Formula, Symmetry, System, Theory, Remark, Result
"melt-quenched amorphous Sr–Ti–O (20 at.% Sr, 20 at.% Ti and 60 at.% O)", -, As substituting for Ti (AsTi), HSE06 hybrid DFT, this method failed its lab check; a learned potential made the glass, standard deviation over sites of the +1/0 transition level above the valence band edge 0.23 eV; standard deviation over sites of the 0/-1 transition level above the valence band edge 0.24 eV; standard deviation over sites of the +1/-1 transition level above the valence band edge 0.15 eV
Ca3RhZn, Pmmn, -, r2SCAN meta-GGA, -, mean Bader effective charge QB of Ca 1.24 e; mean Bader effective charge QB of Rh -2.36 e; mean Bader effective charge QB of Zn -1.36 e
NaCuZrS3, Cmcm, "H interstitial (H(i)), at the allowed chemical potentials that minimize its formation energy", r2SCAN with HSE06 band edges, -, formation energy at the VBM for charge state +1 0.66 eV; formation energy at the VBM for charge state -1 3.16 eV
In4HgSe3, Pmn21, "neutral In monovacancy (VIn) (site 1 of 3), supercell size: 32 atoms", HISS, -, mean density of states in a window of roughly ±0.4 eV centred on EF 0.185 states/eV per atom
ScInSe2, R-3m, holes, HSE06 + spin-orbit coupling, -, peak thermoelectric power factor per relaxation time at 300 K 2.5 ×10¹⁰ W/(m K² s); peak thermoelectric power factor per relaxation time at 600 K 6.6 ×10¹⁰ W/(m K² s); peak thermoelectric power factor per relaxation time at 900 K 12 ×10¹⁰ W/(m K² s)
CsKS, P4/nmm, -, HSE06 hybrid DFT, -, formation enthalpy -1.10 eV per atom
SrIn2NpF8, Pmmm, -, r2SCAN meta-GGA, -, magnetization 0.16 T
Ra2La2MnW2O12, R-3m, -, HSE06 hybrid DFT, -, maximum absolute site-projected moment within Mn spheres 4.13 μ_B
GdSCl, P21/c, -, HSE06 hybrid DFT, -, "computed smallest direct band-gap energy Eg,dir 3.77 eV"
ordered In0.6Al0.4As, R3m, uniaxially strained by +1.5% along [0001], r2SCAN meta-GGA, -, strain averaged over the two transverse directions -0.319 %
ZrMnPt2, Pmmm, +1% biaxial strain in the (001) plane, DFT (PBEsol), not the ground state, computed energy band gap 0.00 eV
Bi2MgHfO6, P21/c, "Bi(4f) photoemission peak, reference: bismuth, in space group 166", r2SCAN meta-GGA, -, core-electron binding energy (CEBE) measured from the VB top 157.35 eV; BE shift 0.35 eV; initial-state shift -0.85 eV; final-state screening contribution to the chemical shift 1.20 eV
BaGa4O7, P63/m, at 600 K, r2SCAN meta-GGA, -, ω at 50% κph accumulation 55 cm⁻¹; ω at 90% κph accumulation 234 cm⁻¹
NiMn4O5, I4/m, -, r2SCAN+U, -, computed energy band gap 2.14 eV
h-BN monolayer on a Tl(0001) electrode, -, -, r2SCAN+rVV10 with HSE06 band edges, -, n-type barrier height 2.138 eV; p-type barrier height 3.483 eV
NiAs-type TiAs, P63/mmc, -, r2SCAN meta-GGA, -, phonon free energy at 50 K 37 meV/atom; phonon free energy at 100 K 34 meV/atom; phonon free energy at 200 K 20 meV/atom; phonon free energy at 298 K -5 meV/atom; phonon free energy at 600 K -123 meV/atom; phonon free energy at 1000 K -338 meV/atom
SrPd2Al, Pmmn, -, DFT (PBEsol), without LO-TO splitting, highest Γ-point phonon frequency 328 cm⁻¹
Sr2FeTaO6, P21/c, "(001) surface, ending in 2 O over FeTa, from the bulk band edges", HSE06 hybrid DFT, -, conduction band minimum below the vacuum level 3.37 eV
MgTl2Se4, R-3m, -, rVV10, without LO-TO splitting, highest Γ-point phonon frequency 222 cm⁻¹
La2Ni4AgAs3, P-4m2, -, r2SCAN meta-GGA, -, interband part of Im ε(ω) at a photon energy of 0.5 eV 65; interband part of Im ε(ω) at a photon energy of 0.75 eV 26; interband part of Im ε(ω) at a photon energy of 1 eV 21; interband part of Im ε(ω) at a photon energy of 1.25 eV 21; interband part of Im ε(ω) at a photon energy of 1.5 eV 18; interband part of Im ε(ω) at a photon energy of 2 eV 16
amorphous SiO2, -, S on O's site, HSE06 hybrid DFT, this method missed its lab check; a learned potential made the glass; HSE06 spreads holes too much in silica, "standard deviation over sites of the vertical charge transition level above the VBM, charge +2 to +1 0.44 eV; standard deviation over sites of the vertical charge transition level above the VBM, charge +1 to 0 0.73 eV; standard deviation over sites of the vertical charge transition level above the VBM, charge 0 to +1 0.06 eV; standard deviation over sites of the vertical charge transition level above the VBM, charge -1 to 0 0.26 eV"
MoAl4, I4/m, -, DFT (PBEsol), -, frequency of the lowest Γ-point optical mode (negative values denote imaginary frequencies) 200.2 cm⁻¹
La2AuZn3, Pmm2, -, DFT (PBEsol), -, cell volume per atom 22.0 Å³/atom
AgAlSiS4, I-4, -, DFT (PBEsol), -, bulk modulus B0 43 GPa
TiW(110) [bcc (110)]/BiPO4(10-10) junction, -, -, r2SCAN+rVV10, -, shortest interatomic distance across the interface 1.88 angstrom
AlBN2, P-4m2, ε_biax = -3% in the (110) plane, DFT (PBEsol), -, cell volume per atom 7.7 Å³/atom
SrCu2O2, Fddd, "Se substituting for Cu (SeCu), sublattice concentration 1/12", mBEEF, -, net spin magnetisation per cell 1 μ_B; highest spin magnetic moment among all atomic sites 0.285 μ_B
Zr2Ge, P4/nmm, -, r2SCAN+D3(BJ)-ATM+SOC, -, mean density of states in a window of roughly ±0.4 eV centred on EF 0.672 states/eV per atom
Pt5ZnSi, P4/mmm, (111) facet, r2SCAN meta-GGA, -, γ_surf 1.72 J/m^2
CaSeBr, C2/m, -, r2SCAN+rVV10, -, conduction-band effective mass along the bc-plane normal 0.14 m_e; electron m* (∥ c) 7.6 m_e
BiCu(CO3)2, P212121, -, r2SCAN+rVV10, -, cell volume per atom 13.4 Å³/atom
TiTcRhSn, F-43m, -, r2SCAN meta-GGA, -, formation enthalpy -0.63 eV per atom